DFT results

Within GGA-PBEsol, hexagonal ScCdGe [P63mc, hexagonal] is found to have a cell volume (Z = 2) of 114.7 Å³.
Within PET-OMAD-S (machine-learned potential), orthorhombic Hf2TiMoSi4 [Pmmm, orthorhombic] is found to have a unit cell volume of 125.0 Å³ and a number of formula units Z of 1.
trigonal KNaNpBr6 [P-31c, trigonal] was studied in r2SCAN+rVV10, where its unit-cell volume equals 636.7 Å³, its number of formula units Z equals 2 and its volume per atom equals 35.37 Å³.
Within r²SCAN, monoclinic Na2MgFeF6 [C2/m, monoclinic] is found to have a unit cell volume (Z = 2) of 225.2 Å³.
Within PET-OMat-S (machine-learned potential), Fe3Al2Sn [P-3m1] is found to have a volume of the unit cell (6 atoms) of 77.82 Å³.
Within r²SCAN, monoclinic KBiW2O8 [C2/c, monoclinic] is found to have a unit cell volume (48 atoms) of 661.9 Å³.
monoclinic Bi3VNbO9 [P21, monoclinic] was studied in PBE+U, where its conventional cell volume (28 atoms) equals 386.4 Å³.
tetragonal Cd2GeSiAs4 [I-4, tetragonal] was studied in r2SCAN+rVV10, where its unit-cell volume equals 388.6 Å³ and its number of formula units Z equals 2.
Within GGA-PBEsol, orthorhombic K2Mg3GeP4 [C222, orthorhombic] is found to have a unit cell volume of 481.7 Å³ and a number of atoms in the cell of 20.
Within r2SCAN+rVV10, iridarsenite (IrAs2) is found to have a unit cell volume (12 atoms) of 209.8 Å³.
Within GGA-PBEsol, In6Se7 [P21/m] is found to have a volume of the unit cell (Z = 2) of 657.0 Å³ and a volume per atom of 25.27 Å³.
Within AM05, orthorhombic InGa3As4 [Pmm2, orthorhombic] is found to have a unit cell volume of 196.7 Å³ and a number of formula units Z of 1.
tetragonal YPt2In7 [I4/mmm, tetragonal] was studied in r²SCAN, where its unit cell volume equals 464.6 Å³ and its number of atoms in the cell equals 20.
PdPtSn2S8 [P-1] was studied in HSE06+D3(BJ), where its volume of the unit cell equals 235.2 Å³, its number of formula units Z equals 1 and its volume per atom equals 19.60 Å³.
monoclinic Zn4SeS3 [Cm, monoclinic] was studied in r²SCAN, where its volume of the conventional unit cell equals 323.0 Å³, its number of atoms in the cell equals 16 and its volume per atom equals 20.19 Å³.
Within SCAN, C15 HoIr2 is found to have a volume of the conventional unit cell (Z = 8) of 412.6 Å³.
Within r²SCAN, tetragonal SbGaO2S [P4mm, tetragonal] is found to have a conventional cell volume of 77.54 Å³ and a number of formula units Z of 1.
Within r²SCAN, orthorhombic WMoO6 [Pmn21, orthorhombic] is found to have a conventional cell volume of 207.2 Å³ and a number of formula units Z of 2.
Within GGA-PBEsol, cubic Ti4CoIr3As4 [P-43m, cubic] is found to have a volume of the unit cell (Z = 1) of 194.8 Å³ and a volume per atom of 16.23 Å³.
hexagonal Pd2Ge [P-62m] was studied in MS2, where its unit-cell volume equals 132.8 Å³ and its number of atoms in the cell equals 9.
Nd3Ni13B2 [P6/mmm] was studied in vdW-DF3-opt2, where its unit-cell volume equals 234.7 Å³ and its number of formula units Z equals 1.
Within PBEsol+D3(BJ), cubic RbCdF3 [Pm-3m] is found to have a volume of the conventional unit cell of 83.65 Å³ and a number of atoms in the cell of 5.
Within r2SCAN+D3(BJ)-ATM, Ba2Sr2AsSbBr2 [P2/m] is found to have a cell volume V (8 atoms) of 302.0 Å³.
Within r²SCAN, cubic RbPbI3 is found to have a conventional cell volume of 254.3 Å³ and a number of atoms in the cell of 5.
Within MS2, LaAu2Zn2 [I4/mmm] is found to have a unit-cell volume of 202.2 Å³ and a number of formula units Z of 2.
Within HSE, hexagonal W2AlC [P63/mmc, hexagonal] is found to have a cell volume V of 105.0 Å³ and a number of atoms in the cell of 8.
tetragonal Sc4RhAg3 [P4/mmm, tetragonal] was studied in PET-MAD-S 1.6 (machine-learned potential), where its unit cell volume (8 atoms) equals 152.6 Å³.
monoclinic La2Pt6Ga [C2/m, monoclinic] was studied in GGA-PBEsol, where its unit-cell volume (Z = 2) equals 335.7 Å³.
Si-II was studied in GGA-PBE, where its cell volume (4 atoms) equals 61.63 Å³ and its volume per atom equals 15.41 Å³.
triclinic Ba7CuFe8As16O44 [P1, triclinic] was studied in r2SCAN+U, where its unit cell volume equals 1214 Å³ and its number of atoms in the cell equals 76.
Na2Sc3Mg3B10 [P3m1] was studied in r2SCAN+rVV10, where its conventional cell volume equals 225.0 Å³ and its number of atoms in the cell equals 18.
LiNbFe2P2 [Pmma] was studied in GGA-PBEsol, where its volume of the unit cell (12 atoms) equals 150.4 Å³.